DFT results

When YZnAl (space group P6_3/mmc, hexagonal) is calculated with r2SCAN meta-GGA, the cell volume (6 atoms) is 124.1 Å³ and the volume per atom is 20.68 Å³.

When Hf6AlC7 (space group R-3m, rhombohedral) is calculated with GGA-PBEsol, the unit cell volume (hexagonal axes, Z = 3) is 502.6 Å³.

When MnPtSe4 (space group C2/m, monoclinic) is calculated with DFT-LDA, the unit cell volume (Z = 2) is 225.6 Å³ and the volume per atom is 18.80 Å³.

When ScSbSe3 (space group P2_1/m, monoclinic) is calculated with PET-OMat-S+D3(BJ) (machine-learned potential), the unit cell volume is 255.6 Å³ and the number of atoms in the cell is 10.

We ran PBE+U on BaLaNi3O7 (space group Cm) and found that its unit cell volume is 722.4 Å³, its number of atoms in the cell is 48 and its volume per atom is 15.05 Å³.

When RbBa2Nb3O10 (space group P4/mmm, tetragonal) is calculated with r2SCAN meta-GGA, the volume of the unit cell (Z = 1) is 245.9 Å³ and the volume per atom is 15.37 Å³.

We ran B3LYP on cubic Laves phase ScCo2 and found that its cell volume V is 361.4 Å³, its number of formula units Z is 8 and its volume per atom is 15.06 Å³.

When RuNF2 (space group P2_1/c, monoclinic) is calculated with r2SCAN+rVV10, the conventional cell volume is 182.6 Å³ and the number of atoms in the cell is 16.

When L21 ErAu2In is calculated with SevenNet-0 (machine-learned potential), the unit cell volume is 339.3 Å³, the number of formula units Z is 4 and the volume per atom is 21.20 Å³.

We ran r2SCAN meta-GGA on Ni2CuIn2 (space group P-3m1) and found that its volume of the unit cell (5 atoms) is 79.05 Å³.

When L12 LaPd3 (space group Pm-3m, cubic) is calculated with r2SCAN meta-GGA, the unit cell volume (Z = 1) is 74.20 Å³.

When 2H-SiGe is calculated with r2SCAN meta-GGA, the cell volume V (4 atoms) is 85.77 Å³ and the volume per atom is 21.44 Å³.